Ca5As4 in Cmce, No. 64, n-type carriers by r2SCAN with spin–orbit coupling (remark: The undoped crystal's own electrons and holes change the coefficient by 10 μV/K or more up to 10¹⁹ per cm³ at 600 K and up to 10²⁰ at 900 K, and the second set's often at heavier doping and lower temperature too. Those values hang on the gap, and on giving electrons and holes the same relaxation time. r2SCAN usually makes a gap too narrow. HSE06 gives these bands a gap of 0.80 eV) → Seebeck coefficient S at T = 300 K and doping concentration 1e+18 cm⁻³ -708 μV K⁻¹, Seebeck coefficient S at T = 300 K and doping concentration 1e+19 cm⁻³ -510 μV K⁻¹, Seebeck coefficient S at T = 300 K and doping concentration 1e+20 cm⁻³ -314 μV K⁻¹, Seebeck coefficient S at T = 300 K and doping concentration 1e+21 cm⁻³ -122 μV K⁻¹
K2CeCu2S4 in C2/m, No. 12 by DFT-HSE06 → average volume per atom 23 A^3/atom
AgIrO4 in P-1, No. 2 by DFT-r2SCAN → n(Ag 4d) per atom summed over filled states 9.6, barycentre of the filled part of the Ag 4d band referenced to the Fermi energy -2.85 eV, n(Ir 5d) per atom summed over filled states 6.3, barycentre of the filled part of the Ir 5d band referenced to the Fermi energy -4.67 eV, n(O 2p) per atom summed over filled states 4.7, barycentre of the filled part of the O 2p band referenced to the Fermi energy -4.54 eV
YHfGe in P4/nmm, No. 129, neutral vacancy on the Y sublattice, 24 atoms per supercell, pure elements as reference by DFT-PBEsol → ΔE_f 3.8 eV
CaSnN2 in I-42d, No. 122 by PET-OMAD-S (machine-learned potential) → lowest zone-center optical phonon frequency (negative if imaginary) 176.9 1/cm
B1 scandium nitride by DFT-r2SCAN → κ_ph,a (300 K, r2SCAN BTE) 39.38 W m-1 K-1, b-axis κ_l at T = 300 K obtained by solving the BTE with the r²SCAN functional 39.38 W m-1 K-1, c-axis lattice thermal conductivity at 300 K from the Boltzmann transport equation with r2SCAN 39.38 W m-1 K-1, phonon mean free path at which the normalized cumulative κ_L reaches 0.5 (BTE with r2SCAN, T = 300 K) 46.1 nm, isotopically pure average lattice thermal conductivity at 300 K (r2SCAN, BTE) 39.40 W m-1 K-1, τ_4ph⁻¹/τ_tot⁻¹ for heat-carrying modes (r2SCAN-BTE, T = 300 K) 5.2 % [measured: thermal conductivity = 27.9 W/(m K) (cubic)]
ScTiNiCu in F-43m, No. 216 by DFT-r2SCAN → n(Cu 3d) per atom summed over filled states 9.7, barycentre of the filled part of the Cu 3d band referenced to the Fermi energy -3.64 eV
SrAg2O2 in I41/amd, No. 141 by DFT-r2SCAN → nearest-neighbour Ag–O distance 2.09 Å, nearest-neighbour Sr–O distance 2.42 Å
Ba2Mg2As3 in C2/m, No. 12 by r2SCAN+rVV10 and r2SCAN → wavenumber ν̃ of the most intense IR line 240 1/cm, band strength A of the most intense IR absorption 391 km/mol, total IR intensity 1995 km/mol, highest infrared-active longitudinal optical mode frequency 306 1/cm
MgZrAuAg in F-43m, No. 216 by PBEsol+SOC → bulk modulus B 119 GPa
Pu2Te4O11Cl2 in P-1, No. 2 by r2SCAN+U → net magnetization 0.0 μB per atom
ordered In0.5Al0.5P0.25Sb0.75 in Pm, No. 6, Sn substitutional on Sb (site 1 of 3), site fraction 1/12 by DFT-r2SCAN → computed HOMO-LUMO gap 0.000 eV
Sr2OCl2 in Ibam, (130) surface by DFT-r2SCAN → surface formation energy 0.4 J/m^2
AgIn6Sn in P4/mmm, No. 123 by MACE-MPA-0 (machine-learned potential) (remark: without LO-TO splitting) → highest Γ-point phonon frequency 108 1/cm
YHPo in P-6m2 by r2SCAN shifted to the HSE06 gap → n(E ⊥ c) at 589 nm 3.64, refractive index for 589 nm light polarised parallel to the c-axis 3.88
LaZr2N3 in P-3m1, No. 164, (01-11) slab by DFT-r2SCAN → surface formation energy 1.6 J/m^2